Calculated properties

According to HSE06 hybrid DFT, the tin manganese oxide Sn₂MnO₄ (P4₂/mbc) (remark: not the ground state) has a conventional cell volume (Z = 4) of 407.3 Å³.
At the Stillinger-Weber (force field) level, wurtzite CdSe (P63mc) shows a conventional cell volume of 110.7 Å³ and a number of atoms in the cell of 4.
At the r2SCAN meta-GGA level, rutile NbO₂ (P4₂/mnm) shows a conventional cell volume of 70.62 Å³ and a number of atoms in the cell of 6.
At the r2SCAN meta-GGA level, Mg3(PO4)2 (P-1) shows a conventional cell volume (Z = 4) of 564.7 Å³ and a volume per atom of 10.86 Å³.
According to HSE06 hybrid DFT, the Ti-Nb-Ga compound TiNb₂Ga₃ (P2/m) has a conventional cell volume of 95.86 Å³, a number of atoms in the cell of 6 and a volume per atom of 15.98 Å³.
According to r2SCAN meta-GGA, the cadmium beryllium telluride CdBe₃Te₄ (Pmm2) has a conventional cell volume of 203.3 Å³ and a number of formula units Z of 1.
At the r2SCAN meta-GGA level, the Ca-Pd-In compound Ca₂Pd₂In (C2/c) shows a conventional cell volume (Z = 4) of 458.6 Å³ and a volume per atom of 22.93 Å³.
At the DFT-LDA level, the scandium gallium aluminum nitride Sc₃GaAl₂N₆ (P3̄m1) shows a conventional cell volume (Z = 1) of 115.7 Å³ and a volume per atom of 9.645 Å³.
According to r2SCAN meta-GGA, the molybdenum manganese iridium silicide MoMnIrSi (F4̄3m) (remark: doubtful) has a conventional cell volume (Z = 4) of 215.3 Å³.
According to r2SCAN meta-GGA, alpha-As₂Te₃ has a conventional cell volume (Z = 4) of 616.0 Å³.
According to DFT (PBE), the Pt-Ru compound PtRu₂ (I4/mmm) has a conventional cell volume of 86.39 Å³ and a number of formula units Z of 2.
According to DFT (PBEsol), rock-salt InSb (Fm3̄m) has a conventional cell volume of 220.0 Å³ and a number of atoms in the cell of 8.
According to DFT (PBE), the titanium germanide TiGe (P6₃/mmc) has a conventional cell volume of 87.12 Å³ and a number of atoms in the cell of 4.
At the SevenNet-0 (machine-learned potential) level, the silver uranium fluoride Ag₂UF₆ (P6̄2m) shows a conventional cell volume (Z = 1) of 131.8 Å³.
According to r2SCAN meta-GGA, INiO₆Ra (P312) has a conventional cell volume (Z = 1) of 136.6 Å³ and a volume per atom of 15.18 Å³.
At the GFN1-xTB (tight binding) level, zinc-blende AsGa shows a conventional cell volume (8 atoms) of 192.7 Å³ and a volume per atom of 24.09 Å³.
According to r2SCAN meta-GGA, the nickel germanide NiGe₂ (Fm3̄m) has a conventional cell volume of 183.5 Å³, a number of formula units Z of 4 and a volume per atom of 15.29 Å³.
At the DFT (PBEsol) level, KSnAs (P63mc) shows a conventional cell volume of 185.7 Å³ and a number of formula units Z of 2.
At the r2SCAN meta-GGA level, Pb6S5 (C2/m) shows a conventional cell volume of 611.4 Å³ and a number of formula units Z of 2.
According to rSCAN, rock-salt PbTe (Fm3̄m) has a conventional cell volume (8 atoms) of 278.7 Å³ and a volume per atom of 34.84 Å³.
According to rev-vdW-DF2, 2H-WS2 (P63/mmc) has a conventional cell volume of 107.9 Å³ and a number of formula units Z of 2.
At the r²SCAN+rVV10 level, the strontium calcium cobalt nitride SrCaCo₄N₄ (I422) shows a conventional cell volume of 283.1 Å³ and a number of formula units Z of 2.
At the DFT (PBEsol) level, the platinum selenide Pt₃Se₂ (R32) shows a conventional cell volume (hexagonal axes, 15 atoms) of 276.9 Å³.
At the GFN1-xTB (tight binding) level, the titanium tungsten carbide Ti₄WC₅ (R3̄m) shows a conventional cell volume (hexagonal axes, 30 atoms) of 285.9 Å³ and a volume per atom of 9.530 Å³.